YTiCo [P4/nmm] was studied in r2SCAN, where its hull distance equals 150 meV atom⁻¹, its crystal binding energy relative to isolated atoms equals 4.63 eV/atom, its DOS at the Fermi level equals 1.34 per eV per atom, its unrenormalised electronic heat capacity coefficient equals 9.51 mJ/(mol K²) and its theoretical density equals 5.73 g/cm3.

Mg₃PdCu [Cmcm] was studied in r2SCAN, where its hull distance equals 38 meV atom⁻¹, its crystal binding energy relative to isolated atoms equals 2.95 eV/atom, its DOS at the Fermi level equals 0.30 per eV per atom, its unrenormalised electronic heat capacity coefficient equals 3.55 mJ/(mol K²) and its theoretical density equals 4.79 g/cm3.

Within r2SCAN, Np₃As₄ [I-43d] is found to have a hull distance of 33 meV atom⁻¹, a crystal binding energy relative to isolated atoms of 4.68 eV/atom, a DOS at the Fermi level of 0.70 per eV per atom, an unrenormalised electronic heat capacity coefficient of 11.55 mJ/(mol K²), a theoretical density of 10.29 g/cm3 and a formation energy per atom including spin-orbit coupling of -1.141 eV/atom.

amorphous La51Nb49 oxide was studied in r2SCAN+rVV10 (remark: a learned potential made the glass), where its vibrational entropy at 300 K equals 2.71 k_B per atom and its vibrational zero-point energy equals 62.6 meV atom⁻¹.

Within r2SCAN, MoMnP [Pnma] is found to have a hull distance of 9 meV atom⁻¹, a crystal binding energy relative to isolated atoms of 4.59 eV/atom, a DOS at the Fermi level of 0.45 per eV per atom, an unrenormalised electronic heat capacity coefficient of 3.15 mJ/(mol K²) and a theoretical density of 7.92 g/cm3.

Within PBEsol+DMFT, Ti10CdIn [C2/m] is found to have a γel of 53.46 mJ/(mol K²).

scheelite-type YVO₄ was studied in r2SCAN, where its isochoric heat capacity CV at T = 50 K equals 12.6 J/(mol K), its isochoric heat capacity CV at T = 100 K equals 44.4 J/(mol K), its isochoric heat capacity CV at T = 200 K equals 87.6 J/(mol K), its isochoric heat capacity CV at T = 298 K equals 110.4 J/(mol K), its isochoric heat capacity CV at T = 600 K equals 136.2 J/(mol K) and its isochoric heat capacity CV at T = 1000 K equals 144.6 J/(mol K). Measurements on YVO4 (zircon, I41/amd) find a heat capacity of 115 J/(mol K) (298 K).

Y₂MgCu₃Ge₄ [P-4m2] was studied in r2SCAN, where its hull distance equals 65 meV atom⁻¹, its crystal binding energy relative to isolated atoms equals 4.22 eV/atom, its DOS at the Fermi level equals 0.25 per eV per atom, its unrenormalised electronic heat capacity coefficient equals 6.0 mJ/(mol K²) and its theoretical density equals 6.41 g/cm3.

RuAgZn₂ [Fm-3m] was studied in PBEsol+DMFT, where its γel equals 3.064 mJ/(mol K²).

BaPa₂Se₅ [I4/mcm] was studied in r2SCAN+rVV10, where its hull distance equals 0.0 meV atom⁻¹, its crystal binding energy relative to isolated atoms equals 5.57 eV/atom, its DOS at the Fermi level equals 0.42 per eV per atom, its unrenormalised electronic heat capacity coefficient equals 7.84 mJ/(mol K²), its theoretical density equals 7.69 g/cm3 and its formation energy per atom including spin-orbit coupling equals -1.897 eV/atom.

Within r2SCAN, Sc₄InAl₃ [Pmma] is found to have a hull distance of 28 meV atom⁻¹, a crystal binding energy relative to isolated atoms of 4.13 eV/atom, a DOS at the Fermi level of 0.45 per eV per atom, an unrenormalised electronic heat capacity coefficient of 8.56 mJ/(mol K²) and a theoretical density of 3.89 g/cm3.

Fe₃Ni₄Al [I4/mmm] was studied in r2SCAN, where its hull distance equals 39 meV atom⁻¹, its crystal binding energy relative to isolated atoms equals 4.74 eV/atom, its DOS at the Fermi level equals 0.47 per eV per atom, its unrenormalised electronic heat capacity coefficient equals 8.88 mJ/(mol K²) and its theoretical density equals 7.82 g/cm3.

Cs₂O₂ [Immm] was studied in r2SCAN+rVV10, where its isochoric heat capacity CV at T = 50 K equals 41.2 J/(mol K), its isochoric heat capacity CV at T = 100 K equals 66.8 J/(mol K), its isochoric heat capacity CV at T = 200 K equals 84.0 J/(mol K), its isochoric heat capacity CV at T = 298 K equals 90.0 J/(mol K), its isochoric heat capacity CV at T = 600 K equals 96.4 J/(mol K) and its isochoric heat capacity CV at T = 1000 K equals 98.4 J/(mol K).

Within r2SCAN, HgAu₂F₈ [P4/mcc] is found to have a phonon contribution to the entropy (T = 50 K) of 52 J/(mol K), a phonon contribution to the entropy (T = 100 K) of 124 J/(mol K), a phonon contribution to the entropy (T = 200 K) of 241 J/(mol K), a phonon contribution to the entropy (T = 298 K) of 329 J/(mol K), a phonon contribution to the entropy (T = 600 K) of 503 J/(mol K) and a phonon contribution to the entropy (T = 1000 K) of 639 J/(mol K).

Within r2SCAN, a-B₈Fe₈₀P₅Si₇ (remark: a learned potential made the glass) is found to have a vibrational entropy at 300 K of 3.19 k_B per atom and a vibrational zero-point energy of 43.9 meV atom⁻¹.

Within r2SCAN, Ag3Ga2 [Pnma] is found to have a hull distance of 75 meV atom⁻¹, a crystal binding energy relative to isolated atoms of 2.79 eV/atom, a DOS at the Fermi level of 0.30 per eV per atom, an unrenormalised electronic heat capacity coefficient of 3.55 mJ/(mol K²) and a theoretical density of 8.73 g/cm3.

CoC₂N₄H₂ [Pnnm] was studied in r2SCAN, where its isochoric heat capacity CV at T = 50 K equals 17.1 J/(mol K), its isochoric heat capacity CV at T = 100 K equals 53.1 J/(mol K), its isochoric heat capacity CV at T = 200 K equals 100.8 J/(mol K), its isochoric heat capacity CV at T = 298 K equals 127.8 J/(mol K), its isochoric heat capacity CV at T = 600 K equals 167.4 J/(mol K) and its isochoric heat capacity CV at T = 1000 K equals 190.8 J/(mol K).

YPd₅S [P4/mmm] was studied in r2SCAN, where its hull distance equals 125 meV atom⁻¹, its crystal binding energy relative to isolated atoms equals 4.56 eV/atom, its DOS at the Fermi level equals 0.56 per eV per atom, its unrenormalised electronic heat capacity coefficient equals 9.31 mJ/(mol K²) and its theoretical density equals 9.36 g/cm3.

The (100) surface of LaRhAsO [P4/nmm] (6.1 Å film) was studied in PBEsol+DMFT, where its γel equals 4.480 mJ/(mol K²).

YFe2Si2 [I4/mmm] was studied in r2SCAN, where its phonon contribution to the entropy (T = 50 K) equals 6.0 J/(mol K), its phonon contribution to the entropy (T = 100 K) equals 31.0 J/(mol K), its phonon contribution to the entropy (T = 200 K) equals 85.0 J/(mol K), its phonon contribution to the entropy (T = 298 K) equals 126.5 J/(mol K), its phonon contribution to the entropy (T = 600 K) equals 208.0 J/(mol K) and its phonon contribution to the entropy (T = 1000 K) equals 270.5 J/(mol K).

Mg₃Pd [P6₃cm] was studied in r2SCAN, where its hull distance equals 3 meV atom⁻¹, its crystal binding energy relative to isolated atoms equals 2.72 eV/atom, its DOS at the Fermi level equals 0.46 per eV per atom, its unrenormalised electronic heat capacity coefficient equals 4.32 mJ/(mol K²) and its theoretical density equals 3.88 g/cm3.

Within r2SCAN, Ca₂Ni₂Sn₃ [C2/m] is found to have a hull distance of 94 meV atom⁻¹, a crystal binding energy relative to isolated atoms of 3.74 eV/atom, a DOS at the Fermi level of 0.46 per eV per atom, an unrenormalised electronic heat capacity coefficient of 7.56 mJ/(mol K²), a theoretical density of 6.12 g/cm3 and a formation energy per atom including spin-orbit coupling of -0.416 eV/atom.

MoCo [P4/mmm] (biaxially strained by -2% in the (001) plane) was studied in PBEsol+DMFT, where its γel equals 3.504 mJ/(mol K²).

Y₅BiTe₄ [I4/mmm] was studied in r2SCAN+rVV10, where its hull distance equals 24 meV atom⁻¹, its crystal binding energy relative to isolated atoms equals 4.90 eV/atom, its DOS at the Fermi level equals 0.54 per eV per atom, its unrenormalised electronic heat capacity coefficient equals 12.8 mJ/(mol K²), its theoretical density equals 6.58 g/cm3 and its formation energy per atom including spin-orbit coupling equals -1.459 eV/atom.

Within PBEsol, harmonic, Tl₂MnSnTe₄ [I-42m] is found to have an upper bound over lower bound of the lowest phononic bandgap from DFT-PBEsol (taken as 1 without a gap) of 1.14, a PBEsol zero-point energy of 15.7 meV atom⁻¹ and a vibrational entropy at 298 K (PBEsol) of 425.6 J/(mol K).

Within harmonic phonons (r2SCAN+U, with PBEsol+U's Born charges), FeTaO₄ [I4₁md] is found to have a ratio of upper to lower edge of the lowest phonon band gap (r2SCAN+U, 1 if no gap) of 1.03, a phonon zero-point energy EZP from r2SCAN with a Hubbard U correction of 67.9 meV atom⁻¹, a vibrational contribution to the entropy at T = 298 K from r2SCAN with a Hubbard U correction of 112.8 J/(mol K) and a phonon heat capacity at 298 K in the harmonic approximation (r2SCAN+U) of 113.4 J/(mol K).

Ni₃Ag [Pm-3m] was studied in PBEsol+DMFT, where its γel equals 70.48 mJ/(mol K²).

Within r2SCAN, Y2Pd3Al5 [Cmc21] is found to have a hull distance of 60 meV atom⁻¹, a crystal binding energy relative to isolated atoms of 4.67 eV/atom, a DOS at the Fermi level of 0.39 per eV per atom, an unrenormalised electronic heat capacity coefficient of 9.3 mJ/(mol K²) and a theoretical density of 5.79 g/cm3.

InBiSe2 [R3m] was studied in PBEsol, where its frequency of the lowest Γ-point optical mode (negative values denote imaginary frequencies) equals 51.45 cm-1, its mean linear expansion coefficient α at 300 K equals 16.86 ×10⁻⁶ K⁻¹, its Grüneisen constant γ at 300 K equals 1.251, its isobaric heat capacity at 300 K equals 100.04 J/(mol K) and its third-law entropy at 298.15 K equals 199.24 J/(mol K).

Hf₂FeSb [P2₁/m] was studied in r2SCAN, where its hull distance equals 107 meV atom⁻¹, its crystal binding energy relative to isolated atoms equals 5.33 eV/atom, its DOS at the Fermi level equals 0.51 per eV per atom, its unrenormalised electronic heat capacity coefficient equals 4.84 mJ/(mol K²), its theoretical density equals 11.27 g/cm3 and its formation energy per atom including spin-orbit coupling equals -0.347 eV/atom.

Ba₆SeS₅ [C2/m] was studied in r2SCAN+rVV10, where its phonon contribution to the entropy (T = 50 K) equals 68 J/(mol K), its phonon contribution to the entropy (T = 100 K) equals 191 J/(mol K), its phonon contribution to the entropy (T = 200 K) equals 368 J/(mol K), its phonon contribution to the entropy (T = 298 K) equals 481 J/(mol K), its phonon contribution to the entropy (T = 600 K) equals 686 J/(mol K) and its phonon contribution to the entropy (T = 1000 K) equals 839 J/(mol K).

Within r2SCAN, quasi-harmonic to first order, at constant pressure, with the electrons' part, if any, Li₄NiGa₂ [R-3m] is found to have a r2SCAN-calculated heat capacity Cp at 300 K of 159.6 J/(mol K).